Computed values

orthorhombic CsCaBr2I (Pmma) was studied in MACE-MPA-0 (machine-learned potential), where its unit cell volume equals 416.1 Å³, its number of formula units Z equals 2 and its volume per atom equals 41.61 Å³.
chalcopyrite ZnSiN2 was studied in DFT (r2SCAN), where its unit cell volume equals 163.7 Å³ and its number of formula units Z equals 4.
monoclinic BiAlS3 (P21/c) was studied in r2SCAN+rVV10, where its unit cell volume (20 atoms) equals 472.6 Å³.
rhombohedral Mg4Pd3Cd (R-3m) was studied in optB88-vdW, where its unit cell volume (hexagonal axes, Z = 3) equals 412.3 Å³ and its volume per atom equals 17.18 Å³.
Within DFT (PBEsol), monoclinic Ta4Te5Se (Pm) is found to have a unit cell volume of 228.2 Å³, a number of formula units Z of 1 and a volume per atom of 22.82 Å³.
Within DFT (r2SCAN), Ni2TaAl (P4/mmm) is found to have a unit cell volume of 51.42 Å³ and a number of formula units Z of 1.
Within DFT (r2SCAN), inverse spinel Co2MnO4 (Imma) is found to have a unit cell volume (Z = 4) of 283.1 Å³ and a volume per atom of 10.11 Å³.
CuGa2Al2 (I4/mmm) was studied in vdW-DF-cx, where its unit cell volume (10 atoms) equals 153.9 Å³.